PBEsol gives tetragonal Hg₂Si₂Sr (I4/mmm, no. 139) a unit cell volume (Z = 2) of 226.7 Å³.
r2SCAN+rVV10 gives monoclinic C₆H₁₂Br₂N₄NiO₂ (P2₁/c, no. 14) a unit cell volume of 589.1 Å³ and a number of formula units Z of 2.
r2SCAN gives Gd2CuTiO6 (P21/m) a unit cell volume (20 atoms) of 232.8 Å³ and a volume per atom of 11.64 Å³.
MS-PBEl predicts that tetragonal Al₂BLaPt₂ (P4/mmm, no. 123) has a unit cell volume (Z = 1) of 104.8 Å³ and a volume per atom of 17.46 Å³.
r2SCAN predicts that hexagonal AlB₂Ti₂ (P6̄m2, no. 187) has a unit cell volume (Z = 1) of 60.00 Å³ and a volume per atom of 12.00 Å³.
r2SCAN predicts that La2CuNiSb2 (P-6m2) has a unit cell volume of 146.5 Å³, a number of atoms in the cell of 6 and a volume per atom of 24.41 Å³.
r2SCAN predicts that monoclinic AgInSSe (Cc, no. 9) has a unit cell volume (Z = 4) of 420.0 Å³ and a volume per atom of 26.25 Å³.
PBEsol gives cubic Li₃Sb a unit cell volume (16 atoms) of 273.7 Å³.
PET-OMat-S (machine-learned potential) predicts that orthorhombic AlMg₆Zn (Cmmm, no. 65) has a unit cell volume (16 atoms) of 330.2 Å³.
LDA predicts that orthorhombic Hf₂PdSi₂ (Immm, no. 71) has a unit cell volume (10 atoms) of 159.0 Å³ and a volume per atom of 15.90 Å³.
r2SCAN+D3(BJ)-ATM gives triclinic SSeY (P1, no. 1) a unit cell volume of 146.9 Å³ and a number of formula units Z of 2.
HSE06 predicts that tetragonal AgAl₂Ru₃Ti₂ (I4̄m2, no. 119) has a unit cell volume (Z = 2) of 227.3 Å³ and a volume per atom of 14.21 Å³.
PBEsol gives Cr2TaNbC4 (R-3m) a unit cell volume (hexagonal axes) of 233.9 Å³ and a number of formula units Z of 3.
r2SCAN predicts that monoclinic Bi₄SSc₆Se (C2/m, no. 12) has a unit cell volume of 585.3 Å³ and a number of formula units Z of 2.
r2SCAN gives orthorhombic AgIrMoW (Pmm2, no. 25) a unit cell volume of 61.33 Å³ and a number of atoms in the cell of 4.
LDA gives trigonal Bi₂S₃Sb (P3̄m1, no. 164) a unit cell volume (6 atoms) of 138.0 Å³.
r2SCAN gives trigonal Bi₁₅Mg₃₂O₇₂P (P3, no. 143) a unit cell volume of 1361 Å³ and a number of formula units Z of 1.
PBEsol gives monoclinic Pt₈Zn₃ (C2/m, no. 12) a unit cell volume (22 atoms) of 321.5 Å³.
r2SCAN gives NiCu (Pmmn) a unit cell volume (4 atoms) of 43.73 Å³ and a volume per atom of 10.93 Å³.
MACE-MPA-0+D3(BJ) (machine-learned potential) gives H3PS4 (Cm) a unit cell volume (16 atoms) of 309.6 Å³.
r2SCAN predicts that tetragonal AlGaTi (I4₁/amd, no. 141) has a unit cell volume (24 atoms) of 373.8 Å³ and a volume per atom of 15.57 Å³.
BEEF-vdW predicts that tetragonal AgLiPdY₃ (I4/mmm, no. 139) has a unit cell volume (Z = 4) of 569.1 Å³.
r2SCAN gives alpha-MgH2 (P42/mnm) a unit cell volume of 60.24 Å³, a number of atoms in the cell of 6 and a volume per atom of 10.04 Å³.
PET-MAD-S 1.6 (machine-learned potential) predicts that tetragonal MgN₂Sn (I4̄2d, no. 122) has a unit cell volume (Z = 4) of 224.2 Å³.
rev-vdW-DF2 predicts that hexagonal S₂SnZn (P6̄m2, no. 187) has a unit cell volume of 220.9 Å³, a number of formula units Z of 2 and a volume per atom of 27.61 Å³.
PBEsol predicts that Rh has a unit cell volume of 54.13 Å³ and a number of atoms in the cell of 4.
PET-MAD-S 1.6 (machine-learned potential) gives Cd3HgGe2Te8 (C2) a unit cell volume of 990.3 Å³ and a number of formula units Z of 2.
EAM (force field) gives tetragonal Ni₂PdTi₃ (P4/mmm, no. 123) (remark: doubtful: it relaxed to a cell whose proportions differ from the given one's by over 8%) a unit cell volume (6 atoms) of 90.13 Å³ and a volume per atom of 15.02 Å³.
r2SCAN+rVV10 predicts that NaH3F4 (R-3) has a unit cell volume (hexagonal axes) of 468.5 Å³, a number of atoms in the cell of 48 and a volume per atom of 9.760 Å³.
PET-OMat-S (machine-learned potential) predicts that hexagonal PbPt has a unit cell volume (Z = 2) of 92.98 Å³.
r2SCAN+D3(BJ) gives rhombohedral La₂SSe₂ (R3̄m, no. 166) a unit cell volume (hexagonal axes, Z = 3) of 476.2 Å³.
PET-OMat-S (machine-learned potential) predicts that tetragonal Ca₂CuLa (P4mm, no. 99) has a unit cell volume (Z = 1) of 129.0 Å³.